Computed values

HSE06 gives HfZr2Co3(10-10) in P-3m1, no. 164 (3.8-Å-thick slab) (remark: doubtful) a net moment of 0.4 μB/atom.

r2SCAN+rVV10 gives Tl2PbAuBr6 in P-1, no. 2 a net moment of 0.0 μB/atom.

r2SCAN+rVV10 gives Rh2Cu3 in R-3m a net moment of 0.0 μB/atom.

r2SCAN+U gives Ce3EuO4Cl4 in Pmm2, no. 25 a net moment of 0.8 μB/atom.